* O1 Zn1, pair made of a vacant Zn site and a vacant O site: HSE06 hybrid DFT (remark: shallow levels aren't counted) maximum stable defect charge q 2 e, q$_{min}$ (most negative stable charge) 0 e
* HfO2 in Pca21, Sc on Hf's site next to a vacancy of O: HSE06 hybrid DFT (remark: shallow levels aren't counted) maximum stable defect charge q 2 e, q$_{min}$ (most negative stable charge) -3 e
* hexagonal La2O3 in P-3m1, N on O's site: HSE06 hybrid DFT (remark: the host may rearrange around N_O(+7); N_O(+7) may not be converged; shallow levels aren't counted) maximum stable defect charge q 7 e
* Ga1 In1 O4 Zn1 in P2/m, monoclinic, Li at the Zn position, long-range-ordered alloy: HSE06 hybrid DFT (remark: shallow levels aren't counted) maximum stable defect charge q 1 e, q$_{min}$ (most negative stable charge) -1 e
* theta-Al$_2$O$_3$ in C2/m, monoclinic, pair made of a vacant Al site and Mg at the Al position: HSE06 hybrid DFT (remark: Mg_Al–v_Al(+2) can rearrange into a lower defect; the host may rearrange around Mg_Al–v_Al(+2); Mg_Al–v_Al can rearrange into a lower defect; shallow levels aren't counted) maximum stable defect charge q 2 e
* β-Si$_3$N$_4$, pair made of P at the Si position and Ge at the Si position: HSE06 hybrid DFT (remark: shallow levels aren't counted) maximum stable defect charge q 1 e
* wurtzite BeO in P63mc, F on O's site next to interstitial H: HSE06 hybrid DFT (remark: shallow levels aren't counted) maximum stable defect charge q 2 e
* Ga1 N1, F interstitial: HSE06 hybrid DFT (remark: F_i can rearrange into a lower defect; shallow levels aren't counted) maximum stable defect charge q 1 e, q$_{min}$ (most negative stable charge) -1 e